Simulation summary

KNaBe2F6 in P-1 by r²SCAN, of the electrons alone, at long wavelengths -> birefringence Δn 0.007, refractive index 1.320
GeF3 in No. 2 by r²SCAN, at 0 K, by one route -> spontaneous polarization P_s 0.0 μC/cm²
Mg2Rh2AgCd in No. 164 by DFT (PBE) -> average volume per atom 16.5 Å^3/atom
ThSi2-type yttrium disilicide by DFT (PBEsol) -> Allen–Dynes logarithmic average frequency 15.8 meV, intrinsic London penetration depth 47 nm, ξ_clean 116 nm, superconducting gap variation over the Fermi surface 25 %, electron–phonon coupling constant times mean square phonon energy 436 meV²